Computed values

TiNbMoCo (F-43m) was studied in r2SCAN, where its reflectance dip wavelength equals 670 nm and its R_min at the reflectivity dip equals 59 %.
Co2VSi (P4/mmm) was studied in r2SCAN, where its reflectance dip wavelength equals 650 nm and its R_min at the reflectivity dip equals 51 %.
Within r2SCAN, Ca2Os2Ge2C (C2/m) is found to have a reflectance dip wavelength of 650 nm and a R_min at the reflectivity dip of 36 %.
TbAuIn (P-62m) was studied in r2SCAN, where its reflectance dip wavelength equals 500 nm and its R_min at the reflectivity dip equals 45 %.
TiRhAu (Cmcm) was studied in r2SCAN, where its reflectance dip wavelength equals 410 nm and its R_min at the reflectivity dip equals 52 %.
VPtAl2 (P4/mmm) was studied in r2SCAN, where its reflectance dip wavelength equals 590 nm and its R_min at the reflectivity dip equals 41 %.
Ti4SiN2 (Cmcm) was studied in r2SCAN, where its reflectance dip wavelength equals 440 nm and its R_min at the reflectivity dip equals 41 %.
LaMg9Pd2 (I41/amd) was studied in r2SCAN, where its reflectance dip wavelength equals 410 nm and its R_min at the reflectivity dip equals 56 %.
ScMgAg (I4mm) was studied in r2SCAN, where its reflectance dip wavelength equals 410 nm and its R_min at the reflectivity dip equals 38 %.
gamma-CuTi-type TiAg was studied in r2SCAN, where its reflectance dip wavelength equals 500 nm and its R_min at the reflectivity dip equals 60 %.
Mo3N2 (R-3m) was studied in r2SCAN, where its reflectance dip wavelength equals 470 nm and its R_min at the reflectivity dip equals 46 %.
Mn2FeSi (F-43m) was studied in r2SCAN, where its reflectance dip wavelength equals 460 nm and its R_min at the reflectivity dip equals 49 %.
Ti3Ta2Mn3 (Immm) was studied in r2SCAN, where its reflectance dip wavelength equals 460 nm and its R_min at the reflectivity dip equals 47 %.
Ca2Ni2Zn (C2/c) was studied in r2SCAN, where its reflectance dip wavelength equals 400 nm and its R_min at the reflectivity dip equals 50 %.
MnCo2Al4 (R-3m) was studied in r2SCAN, where its reflectance dip wavelength equals 430 nm and its R_min at the reflectivity dip equals 36 %.
La2ScZnO (P4/mmm) was studied in r2SCAN, where its reflectance dip wavelength equals 720 nm and its R_min at the reflectivity dip equals 51 %.
MgIr3B (R-3m) was studied in r2SCAN, where its reflectance dip wavelength equals 540 nm and its R_min at the reflectivity dip equals 50 %.
Ti5PtZn2 (I4/mmm) was studied in r2SCAN, where its reflectance dip wavelength equals 490 nm and its R_min at the reflectivity dip equals 46 %.
Within r2SCAN+rVV10, C20H20AsF6O4S8 (P-1) is found to have a reflectance dip wavelength of 670 nm and a R_min at the reflectivity dip of 6 %.
SrCo2Al9 (P6/mmm) was studied in r2SCAN, where its reflectance dip wavelength equals 410 nm and its R_min at the reflectivity dip equals 55 %.
Within r2SCAN+rVV10, Ba4Pt2Cl (R-3m) is found to have a reflectance dip wavelength of 520 nm and a R_min at the reflectivity dip of 13 %.
Sc4Ru2GaSn (R-3m) was studied in r2SCAN, where its reflectance dip wavelength equals 650 nm and its R_min at the reflectivity dip equals 39 %.
Within r2SCAN, Mg2InSn3 (P4/mmm) is found to have a reflectance dip wavelength of 720 nm and a R_min at the reflectivity dip of 78 %.
HfZr2In (P4/mmm) was studied in r2SCAN, where its reflectance dip wavelength equals 440 nm and its R_min at the reflectivity dip equals 47 %.
Mg2NbRh3 (P-3m1) was studied in r2SCAN, where its reflectance dip wavelength equals 650 nm and its R_min at the reflectivity dip equals 50 %.
Within r2SCAN, ZrCuGaGe (P4/nmm) is found to have a reflectance dip wavelength of 570 nm and a R_min at the reflectivity dip of 43 %.
BaPdCu2Ga4 (R-3m) was studied in r2SCAN, where its reflectance dip wavelength equals 430 nm and its R_min at the reflectivity dip equals 44 %.
MgRhGa (I4mm) was studied in r2SCAN, where its reflectance dip wavelength equals 520 nm and its R_min at the reflectivity dip equals 42 %.
Ag4Zn4In (I4/mmm) was studied in r2SCAN, where its reflectance dip wavelength equals 420 nm and its R_min at the reflectivity dip equals 72 %.
Sc4CO3 (Pm-3m) was studied in r2SCAN, where its reflectance dip wavelength equals 530 nm and its R_min at the reflectivity dip equals 15 %.
Cu3In (I4/mmm) was studied in r2SCAN, where its reflectance dip wavelength equals 540 nm and its R_min at the reflectivity dip equals 53 %.
TiNiIrGa (I-4m2) was studied in r2SCAN, where its reflectance dip wavelength equals 410 nm and its R_min at the reflectivity dip equals 50 %.